| formula | symmetry | case | functional | remark | result |
|---|---|---|---|---|---|
| Ba2TiSnO6 | P4/mmm | -0.75% uniaxial strain along [001] | r2SCAN | - | E_strained − E_unstrained 0.685 meV/atom; stress along the uniaxial loading direction (positive for tension) -1.962 GPa |
| NbV2P | Cmcm | -3% biaxial strain in the (001) plane, other dimensions held | r2SCAN | doubtful | E_strained − E_unstrained 43.01 meV/atom |
| CsAcF4 | P4/mmm | +3% uniaxial strain along [001] | PBEsol | - | E_strained − E_unstrained 3.213 meV/atom; stress along the uniaxial loading direction (positive for tension) 1.941 GPa |
| Fe3Co3Pt2 | Fmmm | -2.25% biaxial strain in the (010) plane | EAM (force field) | - | E_strained − E_unstrained 4.314 meV/atom; average in-plane normal stress (+ tensile, − compressive) -2.919 GPa |
| InAl3P3As | Pmm2 | +1.5% biaxial strain in the (001) plane, other dimensions held | LDA | - | E_strained − E_unstrained 5.371 meV/atom; average in-plane normal stress (+ tensile, − compressive) 2.561 GPa |
| TcCuF6 | R-3 | +1.5% biaxial strain in the (0001) plane, other dimensions held | r2SCAN | - | E_strained − E_unstrained 0.416 meV/atom; average in-plane normal stress (+ tensile, − compressive) 1.043 GPa |
| CdHg3STe3 | Amm2 | +1.6% biaxial strain in the (001) plane, other dimensions held | Stillinger-Weber (force field) | - | E_strained − E_unstrained 5.205 meV/atom; average in-plane normal stress (+ tensile, − compressive) 1.585 GPa |
| Y2Au3Si | Pmm2 | +1% biaxial strain in the (100) plane | r2SCAN | doubtful | E_strained − E_unstrained 3.510 meV/atom |
| La2InGa3Al4 | Amm2 | +1.6% uniaxial strain along [001], other dimensions held | SevenNet-l3i5 (machine-learned potential) | - | E_strained − E_unstrained 1.601 meV/atom; stress along the uniaxial loading direction (positive for tension) 1.455 GPa |
| γ-InSe | R3m | +1% uniaxial strain along [1-100] | rev-vdW-DF2 | - | E_strained − E_unstrained 0.459 meV/atom; stress along the uniaxial loading direction (positive for tension) 0.507 GPa |
| InAl4N5 | R-3m | +1.6% biaxial strain in the (0001) plane, other dimensions held | PBEsol | - | E_strained − E_unstrained 8.965 meV/atom; average in-plane normal stress (+ tensile, − compressive) 9.584 GPa |
| K2NaIrH6 | Fm-3m | -1.6% biaxial strain in the (110) plane | r2SCAN | - | E_strained − E_unstrained 1.587 meV/atom; average in-plane normal stress (+ tensile, − compressive) -1.269 GPa |
| In3Ga3P4Sb2 | P3m1 | +3% shear strain between [11-20] and [1-100] | r2SCAN | - | E_strained − E_unstrained 2.741 meV/atom; shear stress component 1.132 GPa |
| MgBeGe2P4 | I-4 | -1.2% biaxial strain in the (001) plane | PBEsol | - | E_strained − E_unstrained 2.107 meV/atom; average in-plane normal stress (+ tensile, − compressive) -1.463 GPa |
| Li4OBr2 | I4/mmm | +1% biaxial strain in the (110) plane | r2SCAN | doubtful: the differences between the cells may be largely numerical noise or rounding | E_strained − E_unstrained 0.460 meV/atom |
| Hf4Zr2FeAs2 | Amm2 | -2% uniaxial strain along [010] | MACE-MPA-0 (machine-learned potential) | - | E_strained − E_unstrained 3.430 meV/atom; stress along the uniaxial loading direction (positive for tension) -2.873 GPa |
| Ba2MnTeO6 | Fm-3m | +1.5% biaxial strain in the (001) plane | MACE-MPA-0 (machine-learned potential) | not the ground state | E_strained − E_unstrained 3.385 meV/atom; average in-plane normal stress (+ tensile, − compressive) 2.402 GPa |
| BaGeO3 | R-3 | +1% biaxial strain in the (11-20) plane | rigid-ion Morse (force field) | - | E_strained − E_unstrained 1.870 meV/atom; average in-plane normal stress (+ tensile, − compressive) 2.112 GPa |
| Y4Zn3Ga | R-3m | +1.2% uniaxial strain along [1-100] | PET-OMat-S (machine-learned potential) | - | E_strained − E_unstrained 0.926 meV/atom; stress along the uniaxial loading direction (positive for tension) 1.061 GPa |
| pseudocubic Si3P4 | P-43m | -1.5% biaxial strain in the (110) plane | r2SCAN | - | E_strained − E_unstrained 5.206 meV/atom; average in-plane normal stress (+ tensile, − compressive) -2.978 GPa |
| Ga4P3As | P3m1 | +1% biaxial strain in the (11-20) plane | GFN1-xTB (tight binding) | - | E_strained − E_unstrained 1.892 meV/atom; average in-plane normal stress (+ tensile, − compressive) 1.323 GPa |
| NaCl3 | R-3m | +1% uniaxial strain along [1-100], other dimensions held | vdW-DF-cx | - | E_strained − E_unstrained 0.138 meV/atom; stress along the uniaxial loading direction (positive for tension) 0.147 GPa |
| CdHg2ZnTe4 | P-4m2 | +2% biaxial strain in the (110) plane, other dimensions held | PBEsol | - | E_strained − E_unstrained 7.172 meV/atom; average in-plane normal stress (+ tensile, − compressive) 1.689 GPa |
| Mg2SeS | P-4m2 | -2% uniaxial strain along [100] | PBEsol | - | E_strained − E_unstrained 1.501 meV/atom; stress along the uniaxial loading direction (positive for tension) -0.993 GPa |
| Nb2V3Mo | R-3m | -3% biaxial strain in the (0001) plane, other dimensions held | r2SCAN+SOC | - | E_strained − E_unstrained 42.39 meV/atom; average in-plane normal stress (+ tensile, − compressive) -15.42 GPa |
| D03 Fe3Si | - | -4.5% uniaxial strain along [111] | HSE06 | doubtful | E_strained − E_unstrained -39.63 meV/atom; stress along the uniaxial loading direction (positive for tension) -9.024 GPa |
| MgInBr2Cl | P4/mmm | +2% uniaxial strain along [110] | PBEsol | - | E_strained − E_unstrained 1.189 meV/atom; stress along the uniaxial loading direction (positive for tension) 0.733 GPa |
| Ruddlesden–Popper Li2SrNb2O7 | I4/mmm | -0.5% biaxial strain in the (001) plane | PBEsol | - | E_strained − E_unstrained 0.659 meV/atom; average in-plane normal stress (+ tensile, − compressive) -1.719 GPa |
| CaHgI2 | R-3m | +4.5% biaxial strain in the (11-20) plane, other dimensions held | PBEsol | - | E_strained − E_unstrained 8.065 meV/atom; average in-plane normal stress (+ tensile, − compressive) 0.622 GPa |
| Mg2PbS3 | P-3m1 | +2% biaxial strain in the (0001) plane | PBEsol+D3(BJ) | - | E_strained − E_unstrained 5.777 meV/atom; average in-plane normal stress (+ tensile, − compressive) 2.400 GPa |
| CaMgS2 | P4/mmm | +3.6% biaxial strain in the (001) plane | LDA | - | E_strained − E_unstrained 23.47 meV/atom; average in-plane normal stress (+ tensile, − compressive) 5.063 GPa |
| Zr2Ti4GeAs2 | Amm2 | +3% biaxial strain in the (001) plane, other dimensions held | r2SCAN | - | E_strained − E_unstrained 27.54 meV/atom; average in-plane normal stress (+ tensile, − compressive) 7.882 GPa |